We ran r²SCAN on orthorhombic TiPd3Cu (space group Cmcm, No. 63) and found that its V_zz(Ti) is -1.30 ×10²¹ V/m², its asymmetry parameter of the electric field gradient at Ti is 0.34, its abs(C_Q) for Ti is 7.79 MHz, its highest Ti NQR frequency is 1.65 MHz, its V_zz(Cu) is -4.16 ×10²¹ V/m² and its asymmetry parameter of the electric field gradient at Cu is 0.16.
We ran r2SCAN+rVV10 on orthorhombic NiVTe5 (space group Cmcm, No. 63) and found that its V_zz(Ni) is -1.13 ×10²¹ V/m², its asymmetry parameter of the electric field gradient at Ni is 0.58, its abs(C_Q) for Ni is 4.44 MHz, its highest Ni NQR frequency is 2.34 MHz, its V_zz(V) is 0.81 ×10²¹ V/m² and its asymmetry parameter of the electric field gradient at V is 0.84.
When triclinic C20H18Br4Cl2I2N2O2 (space group P-1, No. 2) is calculated with r2SCAN+rVV10, the V_zz(Cl) is 37.6 ×10²¹ V/m², the asymmetry parameter of the electric field gradient at Cl is 0.14, the abs(C_Q) for Cl is 74.2 MHz and the highest Cl NQR frequency is 37.2 MHz.
When trigonal SrCoAsO6 (space group P312, No. 149) is calculated with r2SCAN+U, the V_zz(Sr) is -6.72 ×10²¹ V/m², the asymmetry parameter of the electric field gradient at Sr is 0.00, the abs(C_Q) for Sr is 49.5 MHz, the highest Sr NQR frequency is 8.26 MHz, the V_zz(Co) is -15.3 ×10²¹ V/m² and the asymmetry parameter of the electric field gradient at Co is 0.02.
We ran r2SCAN+rVV10 on C18H13NO4 (space group P-1) and found that its V_zz(N) is -6.33 ×10²¹ V/m², its asymmetry parameter of the electric field gradient at N is 0.11, its abs(C_Q) for N is 3.13 MHz and its highest N NQR frequency is 2.43 MHz.
When trigonal K2MoF6 (space group P-3m1, No. 164) is calculated with r2SCAN+U, the V_zz(K) is -0.36 ×10²¹ V/m², the asymmetry parameter of the electric field gradient at K is 0.00, the abs(C_Q) for K is 0.529 MHz, the highest K NQR frequency is 0.265 MHz, the V_zz(Mo) is 20.1 ×10²¹ V/m² and the asymmetry parameter of the electric field gradient at Mo is 0.00.
We ran r²SCAN on orthorhombic Th4PdPt3 (space group Pmm2, No. 25) and found that its V_zz(Pd) is 8.83 ×10²¹ V/m², its asymmetry parameter of the electric field gradient at Pd is 0.80, its abs(C_Q) for Pd is 141 MHz and its highest Pd NQR frequency is 38.5 MHz.
When orthorhombic Hf2Mn2In (space group Cmmm, No. 65) is calculated with r²SCAN, the V_zz(Hf) is -9.85 ×10²¹ V/m², the asymmetry parameter of the electric field gradient at Hf is 0.34, the abs(C_Q) for Hf is 803 MHz, the highest Hf NQR frequency is 170 MHz, the V_zz(Mn) is -4.59 ×10²¹ V/m² and the asymmetry parameter of the electric field gradient at Mn is 0.87.
When tetragonal Ag2MgInTe4 (space group I-4, No. 82) is calculated with r2SCAN+rVV10, the V_zz(Mg) is -0.15 ×10²¹ V/m², the asymmetry parameter of the electric field gradient at Mg is 0.00, the abs(C_Q) for Mg is 0.730 MHz, the highest Mg NQR frequency is 0.219 MHz, the V_zz(In) is -0.64 ×10²¹ V/m² and the asymmetry parameter of the electric field gradient at In is 0.00.
We ran r2SCAN+rVV10 on monoclinic CsBiCuTe3 (space group P21/m, No. 11) and found that its V_zz(Cs) is -5.84 ×10²¹ V/m², its asymmetry parameter of the electric field gradient at Cs is 0.83, its abs(C_Q) for Cs is 0.484 MHz, its highest Cs NQR frequency is 0.096 MHz, its V_zz(Bi) is 4.24 ×10²¹ V/m² and its asymmetry parameter of the electric field gradient at Bi is 0.30.
We ran r2SCAN+U+rVV10 on monoclinic Tl2BaMnBr6 (space group P21/c, No. 14) and found that its V_zz(Tl) is -4.94 ×10²¹ V/m², its asymmetry parameter of the electric field gradient at Tl is 0.88, its V_zz(Ba) is 3.77 ×10²¹ V/m², its asymmetry parameter of the electric field gradient at Ba is 0.64, its abs(C_Q) for Ba is 21.5 MHz and its highest Ba NQR frequency is 11.5 MHz.
When Hf4C2BiSb (space group P-6m2) is calculated with r²SCAN, the V_zz(C) is 0.10 ×10²¹ V/m², the asymmetry parameter of the electric field gradient at C is 0.00, the V_zz(Bi) is -44.2 ×10²¹ V/m², the asymmetry parameter of the electric field gradient at Bi is 0.00, the abs(C_Q) for Bi is 451 MHz and the highest Bi NQR frequency is 75.1 MHz.
We ran r²SCAN on tetragonal CsKPdH2 (space group I4mm, No. 107) and found that its V_zz(Cs) is 7.58 ×10²¹ V/m², its asymmetry parameter of the electric field gradient at Cs is 0.00, its abs(C_Q) for Cs is 0.629 MHz, its highest Cs NQR frequency is 0.135 MHz, its V_zz(K) is 3.08 ×10²¹ V/m² and its asymmetry parameter of the electric field gradient at K is 0.00.
We ran r²SCAN on monoclinic Mg2PdSn2 (space group C2/m, No. 12) and found that its V_zz(Pd) is -5.98 ×10²¹ V/m², its asymmetry parameter of the electric field gradient at Pd is 0.46, its abs(C_Q) for Pd is 95.4 MHz and its highest Pd NQR frequency is 27.5 MHz.
We ran r²SCAN on Y3PdZn3Si2 (space group P-62m) and found that its V_zz(Zn) is -3.94 ×10²¹ V/m², its asymmetry parameter of the electric field gradient at Zn is 0.41, its abs(C_Q) for Zn is 11.6 MHz, its highest Zn NQR frequency is 3.39 MHz, its V_zz(Si) is -3.55 ×10²¹ V/m² and its asymmetry parameter of the electric field gradient at Si is 0.00.
When tetragonal Ti2Ta2In (space group I4/mmm, No. 139) is calculated with r²SCAN, the V_zz(Ti) is -0.18 ×10²¹ V/m², the asymmetry parameter of the electric field gradient at Ti is 0.00, the abs(C_Q) for Ti is 1.06 MHz, the highest Ti NQR frequency is 0.227 MHz, the V_zz(Ta) is 13.9 ×10²¹ V/m² and the asymmetry parameter of the electric field gradient at Ta is 0.00.